Q: What does r²SCAN+rVV10 give for Ge0.06Sb0.34Se0.6 glass (remark: a learned potential made the glass; its conductivities tend to be high)?
A: The Cahill-Pohl minimum thermal conductivity at 300 K is 0.26 W/(m K), the Cahill-Pohl minimum thermal conductivity at high temperature is 0.27 W/(m K), the longitudinal speed of sound is 2.25 km/s and the transverse speed of sound is 1.22 km/s.

Task: estimate the r²SCAN+rVV10 result for amorphous Ti49Hf28Ta23 oxide (remark: a learned potential made the glass).
Answer: Cahill-Pohl minimum thermal conductivity at 300 K 0.98 W/(m K), Cahill-Pohl minimum thermal conductivity at high temperature 1.1 W/(m K), longitudinal speed of sound 5.10 km/s and transverse speed of sound 2.69 km/s

Q: What does r²SCAN+rVV10 give for amorphous Si7Ge5Te61Se27 (remark: a learned potential made the glass; its conductivities tend to be high)?
A: The Cahill-Pohl minimum thermal conductivity at 300 K is 0.22 W/(m K), the Cahill-Pohl minimum thermal conductivity at high temperature is 0.23 W/(m K), the longitudinal speed of sound is 2.08 km/s and the transverse speed of sound is 1.13 km/s.

Task: estimate the r²SCAN+rVV10 result for Hf0.56Al0.2Zr0.17Nb0.07O1.935 glass (remark: a learned potential made the glass).
Answer: Cahill-Pohl minimum thermal conductivity at 300 K 0.98 W/(m K), Cahill-Pohl minimum thermal conductivity at high temperature 1.1 W/(m K), longitudinal speed of sound 5.18 km/s and transverse speed of sound 2.68 km/s

Task: estimate the r²SCAN+rVV10 result for amorphous Ge41Te59 (remark: a learned potential made the glass; its conductivities tend to be high).
Answer: Cahill-Pohl minimum thermal conductivity at 300 K 0.29 W/(m K), Cahill-Pohl minimum thermal conductivity at high temperature 0.29 W/(m K), longitudinal speed of sound 2.53 km/s and transverse speed of sound 1.38 km/s

Q: What does r²SCAN+rVV10 give for Si–N glass (81 at.% Si and 19 at.% N, mass density 2.289 g cm⁻³) (remark: a learned potential made the glass)?
A: The Cahill-Pohl minimum thermal conductivity at 300 K is 1.1 W/(m K), the Cahill-Pohl minimum thermal conductivity at high temperature is 1.4 W/(m K), the longitudinal speed of sound is 7.77 km/s and the transverse speed of sound is 4.73 km/s.

Task: estimate the r²SCAN+rVV10 result for Si0.27Se0.73 glass (remark: a learned potential made the glass; its conductivities tend to be high).
Answer: Cahill-Pohl minimum thermal conductivity at 300 K 0.23 W/(m K), Cahill-Pohl minimum thermal conductivity at high temperature 0.23 W/(m K), longitudinal speed of sound 2.03 km/s and transverse speed of sound 1.09 km/s

Q: What does r²SCAN+rVV10 give for Ti0.82Bi0.18O1.91 glass (remark: a learned potential made the glass)?
A: The Cahill-Pohl minimum thermal conductivity at 300 K is 1.1 W/(m K), the Cahill-Pohl minimum thermal conductivity at high temperature is 1.2 W/(m K), the longitudinal speed of sound is 5.65 km/s and the transverse speed of sound is 2.98 km/s.